Task: estimate the r2SCAN+rVV10 result for Ir(HF2)F4 in C2/m.
Answer: nearest neighbours (H–F) 1.15 Å and nearest neighbours (Ir–F) 1.86 Å

Task: estimate the r2SCAN+U result for YZn3Mn4O12 in Im-3.
Answer: nearest neighbours (Mn–O) 1.92 Å, nearest neighbours (Zn–O) 2.01 Å and nearest neighbours (Y–O) 2.54 Å

Task: estimate the r2SCAN result for WPd14Cu in P4/mmm.
Answer: nearest neighbours (W–Pd) 2.68 Å, nearest neighbours (Pd–Pd) 2.69 Å and nearest neighbours (Pd–Cu) 2.70 Å

Task: estimate the r2SCAN+rVV10 result for Cs3Pu3SbSe8 in R-3m.
Answer: nearest neighbours (Sb–Se) 2.88 Å, nearest neighbours (Pu–Se) 2.89 Å and nearest neighbours (Cs–Se) 3.58 Å

Task: estimate the r2SCAN result for BaGa2Ge2O8 in P2_1/c.
Answer: nearest neighbours (Ge–O) 1.73 Å, nearest neighbours (Ga–O) 1.81 Å and nearest neighbours (Ba–O) 2.73 Å

Q: What does r2SCAN give for LiIr3O8 in P2_1/c?
A: The nearest neighbours (Ir–O) is 1.88 Å and the nearest neighbours (Li–O) is 2.00 Å.

Q: What does r2SCAN give for MgTiCu4In2 in P4/mmm?
A: The nearest neighbours (Cu–In) is 2.68 Å, the nearest neighbours (Ti–Cu) is 2.68 Å and the nearest neighbours (Mg–Cu) is 2.74 Å.

Q: What does r2SCAN+rVV10 give for Rb2CePu2S6 in C2/m?
A: The nearest neighbours (Pu–S) is 2.76 Å, the nearest neighbours (Ce–S) is 2.79 Å and the nearest neighbours (Rb–S) is 3.35 Å.